DFT results

compound, space group, theory, remark, E_form [eV per atom]
Li12UN6, R-3, r2SCAN, -, -0.8
rhombohedral Nb2CrFe3, "R-3m, rhombohedral", r2SCAN, -, 0.0
trigonal Cu2Zn2Ga, "P3m1, trigonal", r2SCAN, -, -0.1
AgAuSnO2, C2/c, WC, doubtful: it includes the strain energy of another functional's geometry, -0.6
monoclinic In3GaP2Sb2, "C2/m, monoclinic", PBEsol, -, 0.0
rhombohedral Zn3Rh3O8, "R-3m, rhombohedral", r2SCAN, -, -1.2
tetragonal CrFe2Co, "I-4m2, tetragonal", PBEsol, -, 0.0
SrNp2S5, P21/c, r2SCAN, -, -2.0